Within PET-MAD-S 1.6 (machine-learned potential), BiIn2GaO6 (R3) is found to have a unit cell volume (hexagonal axes, Z = 3) of 375.9 Å³ and a volume per atom of 12.53 Å³.
Ba2Ca2ZnCdS6 (Amm2) was studied in PET-OMat-S (machine-learned potential), where its volume of the conventional unit cell equals 623.3 Å³, its number of formula units Z equals 2 and its volume per atom equals 25.97 Å³.
Pd<sub>2</sub>Ni<sub>2</sub>GeSi<sub>3</sub> (Pm) was studied in PET-OMat-S (machine-learned potential), where its cell volume equals 112.3 Å³ and its number of atoms in the cell equals 8.
Within vdW-DF-cx, KB<sub>3</sub>O<sub>5</sub> (P2<sub>1</sub>/c) is found to have a volume of the unit cell of 1307 Å³ and a number of atoms in the cell of 108.
Within PBEsol, BeCdGe<sub>2</sub>Bi<sub>4</sub> (I-4) is found to have a cell volume V (Z = 2) of 493.3 Å³.
NbHfCaLiO<sub>6</sub> (F-43m) was studied in PBEsol, where its unit cell volume equals 510.5 Å³, its number of formula units Z equals 4 and its volume per atom equals 12.76 Å³.
Within HSE06, Pb<sub>4</sub>ZrHf (P-1) is found to have a cell volume of 300.3 Å³ and a number of formula units Z of 2.
Within HSE06, 8H hexagonal perovskite Ta<sub>3</sub>Ba<sub>4</sub>LiO<sub>12</sub> is found to have a conventional cell volume of 555.6 Å³ and a number of atoms in the cell of 40.
Within r2SCAN, Sc4GeAsS2 (P2/m) is found to have a cell volume of 154.6 Å³, a number of formula units Z of 1 and a volume per atom of 19.33 Å³.
Within PBE+U, NiMg<sub>2</sub>Si<sub>2</sub>O<sub>7</sub> (P-42<sub>1</sub>m) is found to have a conventional cell volume of 285.8 Å³ and a number of atoms in the cell of 24.
Within PBE, α-Rh<sub>2</sub>O<sub>3</sub> is found to have a cell volume V (hexagonal axes, Z = 6) of 330.7 Å³.
Sr<sub>3</sub>BrCl<sub>5</sub> (C2/m) was studied in r²SCAN+rVV10, where its volume of the unit cell (36 atoms) equals 1215 Å³.
Within PBEsol, CsTiSe2 (C2/c) is found to have a volume of the conventional unit cell of 543.8 Å³ and a number of formula units Z of 4.
Sc6MnNi (Imm2) was studied in r2SCAN, where its cell volume V equals 2992 Å³ and its number of atoms in the cell equals 144.
NiSiSe (Pca21) was studied in r2SCAN, where its unit cell volume equals 184.6 Å³, its number of formula units Z equals 4 and its volume per atom equals 15.38 Å³.
Within r2SCAN, AlCdAsS (R3m) is found to have a cell volume (hexagonal axes, 12 atoms) of 286.2 Å³.
BiRb<sub>2</sub>OF<sub>5</sub> (I4mm) was studied in PBEsol, where its cell volume (18 atoms) equals 364.1 Å³.
Within r²SCAN+rVV10, YInSn2Br8 (P2/m) is found to have a unit cell volume of 420.4 Å³, a number of atoms in the cell of 12 and a volume per atom of 35.03 Å³.
LaPdCuGa (R3m) was studied in r2SCAN, where its cell volume (hexagonal axes, Z = 3) equals 243.2 Å³.
Na<sub>2</sub>Tl (P6/mmm) was studied in PW91, where its unit-cell volume (3 atoms) equals 89.31 Å³.
Within PET-OMat-S (machine-learned potential), CuZnS2 (P-4m2) is found to have a cell volume V (Z = 1) of 75.67 Å³.
Within AM05, Mg<sub>2</sub>SeS (P4/mmm) is found to have a volume of the conventional unit cell of 75.81 Å³ and a number of formula units Z of 1.
K2AgU2Se6 (C2/m) was studied in r²SCAN+rVV10, where its cell volume V (Z = 2) equals 669.9 Å³.
Cu (Fm-3m) was studied in RPBE, where its cell volume V (4 atoms) equals 49.98 Å³.